First-principles data

r2SCAN+U+rVV10 run on C6H10CoO6 (No. 15) finished: bulk modulus divided by modulus of rigidity = 2.35, longitudinal speed of sound = 5.39 km s⁻¹, v_t = 2.81 km s⁻¹, mean sound speed = 3.14 km s⁻¹, T_D = 456 K, minimum lattice thermal conductivity = 1.5 W/m-K
DFT (r2SCAN) run on Sr5Mg4Ga (No. 123) (remark: metallic, and in good metals electrons carry most of the heat) finished: bulk modulus divided by modulus of rigidity = 1.53, longitudinal speed of sound = 3.86 km s⁻¹, v_t = 2.28 km s⁻¹, mean sound speed = 2.53 km s⁻¹, T_D = 230 K, minimum lattice thermal conductivity = 0.44 W/m-K
r2SCAN+rVV10 run on TaO2(100) on a CsPbCl3(110) substrate finished: minimum atom–atom distance between film and substrate = 2.48 angstrom, interfacial dipole energy = 1.01 eV
DFT (r2SCAN) run on SrMg4AgZn2 (No. 166) finished: Sr-site V_zz = -1.60 ×10²¹ V/m², quadrupole asymmetry parameter for strontium = 0.00, Sr quadrupolar coupling constant C_Q (absolute value) = 11.8 MHz, Sr NQR frequency ν_NQR (highest line) = 1.97 MHz, Ag-site V_zz = 3.02 ×10²¹ V/m², quadrupole asymmetry parameter for silver = 0.00
DFT (HSE06) run on Zn2MnO3 (No. 9), start: HSE06 finished: E_g (HSE06 starting point for G₀W₀) = 1.98 eV
DFT (r2SCAN) run on Co2FeZn (No. 123) finished: wavenumber of the lowest-lying optical phonon at the Brillouin zone centre (negative if imaginary) = 117.2 cm⁻¹
DFT (r2SCAN) run on β-gallium oxide, +2% strain along [010], no Poisson relaxation finished: theoretical energy band gap = 2.85 eV [lab value: unstrained Ga2O3 (C2/m): band gap 4.8 eV]
r2SCAN+rVV10 run on C12H18Br2 (No. 14) finished: average Bader volume of C = 8.4 Å3, average Bader volume of H = 6.6 Å3, average Bader volume of Br = 34.1 Å3